{"formula": "Zr3SiC", "sg": "Cmcm", "xc": "DFT-r2SCAN", "bulk resistivity times mean free path along the axis where the product is largest [×10⁻¹⁶ Ω m²]": 24.9}
{"formula": "CaZrIr2", "sg": "P4/mmm, #123", "xc": "DFT-r2SCAN", "bulk resistivity times mean free path along the axis where the product is largest [×10⁻¹⁶ Ω m²]": 17.5}
{"formula": "Mn2Pd9Te", "sg": "P4/mmm, #123", "xc": "DFT-r2SCAN", "bulk resistivity times mean free path along the axis where the product is largest [×10⁻¹⁶ Ω m²]": 17.5, "spin polarisation of the current [%]": 32}
{"formula": "HfWMn", "sg": "Imma", "xc": "DFT-r2SCAN", "bulk resistivity times mean free path along the axis where the product is largest [×10⁻¹⁶ Ω m²]": 61.8}
{"formula": "Pt6Zn3Ga", "sg": "P21/m", "xc": "DFT-r2SCAN", "bulk resistivity times mean free path along the axis where the product is largest [×10⁻¹⁶ Ω m²]": 25.0}
{"formula": "Co4Ga3Sn", "sg": "R-3m", "xc": "DFT-r2SCAN", "bulk resistivity times mean free path along the axis where the product is largest [×10⁻¹⁶ Ω m²]": 46.5}
{"formula": "IrInGa", "sg": "Pnma", "xc": "DFT-r2SCAN", "bulk resistivity times mean free path along the axis where the product is largest [×10⁻¹⁶ Ω m²]": 21.6}
{"formula": "CaPtCuGe2", "sg": "I-4m2, #119", "xc": "DFT-r2SCAN", "bulk resistivity times mean free path along the axis where the product is largest [×10⁻¹⁶ Ω m²]": 12.0}
{"formula": "LaThNi2", "sg": "P2_1/m, #11", "xc": "DFT-r2SCAN", "bulk resistivity times mean free path along the axis where the product is largest [×10⁻¹⁶ Ω m²]": 18.1}
{"formula": "Sc2InSe", "sg": "R3m, #160", "xc": "DFT-r2SCAN", "bulk resistivity times mean free path along the axis where the product is largest [×10⁻¹⁶ Ω m²]": 32.1, "spin polarisation of the current [%]": -12}
{"formula": "Yb5Co4Si14", "sg": "P2_1/c, #14", "xc": "DFT-r2SCAN", "bulk resistivity times mean free path along the axis where the product is largest [×10⁻¹⁶ Ω m²]": 231, "spin polarisation of the current [%]": 13}
{"formula": "MgNiIn", "sg": "Pnma, #62", "xc": "DFT-r2SCAN", "bulk resistivity times mean free path along the axis where the product is largest [×10⁻¹⁶ Ω m²]": 23.1}
{"formula": "BaMg2Si2", "sg": "P4/nmm, #129", "xc": "DFT-r2SCAN", "bulk resistivity times mean free path along the axis where the product is largest [×10⁻¹⁶ Ω m²]": 463}
{"formula": "Nb2AuGa", "sg": "P4/mmm, #123", "xc": "DFT-r2SCAN", "bulk resistivity times mean free path along the axis where the product is largest [×10⁻¹⁶ Ω m²]": 15.3}
{"formula": "TiRh6Zn5", "sg": "Cmmm, #65", "xc": "DFT-r2SCAN", "bulk resistivity times mean free path along the axis where the product is largest [×10⁻¹⁶ Ω m²]": 15.6}
{"formula": "FeNi3Pd4", "sg": "C2/m, #12", "xc": "DFT-r2SCAN", "bulk resistivity times mean free path along the axis where the product is largest [×10⁻¹⁶ Ω m²]": 10.4, "spin polarisation of the current [%]": 66}